Computed values

- AgCo₄Ir (P3m1): HISS volume of the conventional unit cell 82.03 Å³, number of atoms in the cell 6
- TiHoB₄ (P6/mmm): DFT-r2SCAN cell volume V 60.36 Å³, number of atoms in the cell 6
- ZnCu₂GeSeS₃ (Cm): DFT-HSE06 unit cell volume (Z = 2) 314.4 Å³
- CsScC6Te2 (P21/m): r2SCAN+rVV10 cell volume 466.6 Å³, number of atoms in the cell 20, volume per atom 23.33 Å³
- Pt2Ag3 (R-3m): DFT-r2SCAN volume of the conventional unit cell (hexagonal axes) 243.4 Å³, number of atoms in the cell 15
- Th₂LiN₃ (Immm): DFT-PBEsol volume of the unit cell (Z = 2) 169.6 Å³
- phoenicochroite (CrPb₂O₅): DFT-r2SCAN unit-cell volume 519.7 Å³, number of atoms in the cell 32
- GeV₄Se₄S₄ (F4̄3m): DFT-r2SCAN cell volume 1045 Å³, number of atoms in the cell 52
- N₂H₁₁SO₈P (P2₁): r2SCAN+rVV10 unit-cell volume 403.9 Å³, number of atoms in the cell 46
- MgCd2HgS4 (P3m1): DFT-r2SCAN unit-cell volume 199.3 Å³, number of atoms in the cell 8
- Co₃FeB₄ (Pmm2): DFT-PBEsol cell volume V 60.85 Å³, number of atoms in the cell 8
- Nb₂Hf₄TiTaSi₈ (Cmmm): PET-OMAD-S (machine-learned potential) cell volume V 518.4 Å³, number of formula units Z 2
- ThSn2O6 (C2/m): DFT-r2SCAN unit cell volume 260.6 Å³, number of atoms in the cell 18
- Ca₂SrO₃ (P3̄m1): rigid-ion Morse (force field) unit cell volume (6 atoms) 87.86 Å³
- Rh₅Ru (P2/m): DFT-PBEsol volume of the unit cell (6 atoms) 80.82 Å³
- Cs2SiF6 (Fm-3m): DFT-r2SCAN conventional cell volume 701.3 Å³, number of formula units Z 4
- AlAu₂ (Fm3̄m): DFT-r2SCAN volume of the unit cell (12 atoms) 220.5 Å³, volume per atom 18.37 Å³
- ThSbTe (P4/nmm): r2SCAN+rVV10 volume of the unit cell (6 atoms) 178.9 Å³, volume per atom 29.81 Å³
- hawleyite (CdS): PBE+D3 unit cell volume (8 atoms) 199.7 Å³
- SnMn₄Y₂Si₃ (Amm2): DFT-HSE06 (remark: doubtful) unit cell volume 383.3 Å³, number of formula units Z 2
- MoW₄ (Fmmm): DFT-HSE06 unit cell volume 315.0 Å³, number of formula units Z 4
- IrCo₅ (C2/m): DFT-r2SCAN unit-cell volume 139.7 Å³, number of atoms in the cell 12, volume per atom 11.64 Å³
- ZnC₄O₄N₆H₁₀Cl₂ (P2₁/c): HSE06+D3 conventional cell volume (54 atoms) 550.3 Å³
- I-phase MoCu₂S₄: r2SCAN+rVV10 unit cell volume (Z = 2) 290.5 Å³, volume per atom 20.75 Å³